Computed values

* Co2GeF8 [P-1]: r2SCAN+U mean Co spin moment together with the spin it induces in its surroundings 3 Bohr magnetons
* LaFeTeO6 [No. 163]: r2SCAN+U mean Fe spin moment together with the spin it induces in its surroundings 5 Bohr magnetons
* BiInRuO6 [No. 163]: r2SCAN meta-GGA mean Ru spin moment together with the spin it induces in its surroundings 2.07 Bohr magnetons
* Rb2MnSiSe4 [No. 70]: r2SCAN+rVV10 mean Mn spin moment together with the spin it induces in its surroundings 5 Bohr magnetons
* Li5Ni3Mn2O10 [P-1]: r2SCAN+U mean Mn spin moment together with the spin it induces in its surroundings 3 Bohr magnetons
* Zn2NiSbO6 [No. 11]: r2SCAN+U mean Ni spin moment together with the spin it induces in its surroundings 1 Bohr magnetons
* AgRuCl6 [No. 148]: r2SCAN meta-GGA mean Ru spin moment together with the spin it induces in its surroundings 3 Bohr magnetons
* SrNi2V2O8 [No. 148]: r2SCAN+U mean Ni spin moment together with the spin it induces in its surroundings 2 Bohr magnetons
* CaCuIrO5 [No. 2]: r2SCAN meta-GGA mean Cu spin moment together with the spin it induces in its surroundings 0.79 Bohr magnetons
* MnTa2F12 [No. 2]: r2SCAN+U+rVV10 mean Mn spin moment together with the spin it induces in its surroundings 5 Bohr magnetons
* La2FeSi [No. 160]: r2SCAN meta-GGA mean Fe spin moment together with the spin it induces in its surroundings 1.72 Bohr magnetons
* MgMnV5O12 [P1]: r2SCAN+U mean Mn spin moment together with the spin it induces in its surroundings 5 Bohr magnetons
* SrBiMnFeO6 [No. 146]: r2SCAN+U mean Mn spin moment together with the spin it induces in its surroundings 3 Bohr magnetons, mean Fe spin moment together with the spin it induces in its surroundings 5 Bohr magnetons
* MnGa2Se3S [P1]: r2SCAN meta-GGA mean Mn spin moment together with the spin it induces in its surroundings 5 Bohr magnetons
* VMoCr2 [Fm-3m]: r2SCAN meta-GGA mean V spin moment together with the spin it induces in its surroundings 1.09 Bohr magnetons, mean Cr spin moment together with the spin it induces in its surroundings 0.89 Bohr magnetons
* Ce2Fe2O5S2 [No. 139]: r2SCAN meta-GGA mean Fe spin moment together with the spin it induces in its surroundings 5 Bohr magnetons
* LiMn(SO4)(OH) [No. 14]: r2SCAN+U mean Mn spin moment together with the spin it induces in its surroundings 5 Bohr magnetons
* Sr2CuO2F2 [No. 139]: r2SCAN meta-GGA mean Cu spin moment together with the spin it induces in its surroundings 0.61 Bohr magnetons
* ZnV2O4 [No. 88]: r2SCAN meta-GGA mean V spin moment together with the spin it induces in its surroundings 1.89 Bohr magnetons
* LaRhBi2 [P4/nmm]: r2SCAN meta-GGA mean Rh spin moment together with the spin it induces in its surroundings 0.49 Bohr magnetons
* Ti3Ni2In3 [P-62m]: r2SCAN meta-GGA mean Ti spin moment together with the spin it induces in its surroundings 0.41 Bohr magnetons
* BaAgPdF6 [P1]: r2SCAN meta-GGA mean Pd spin moment together with the spin it induces in its surroundings 1 Bohr magnetons
* Bi2NiMnO6 [No. 15]: r2SCAN+U mean Ni spin moment together with the spin it induces in its surroundings 2 Bohr magnetons, mean Mn spin moment together with the spin it induces in its surroundings 3 Bohr magnetons
* BiMn(AsO4)2 [No. 119]: r2SCAN meta-GGA mean Mn spin moment together with the spin it induces in its surroundings 4.54 Bohr magnetons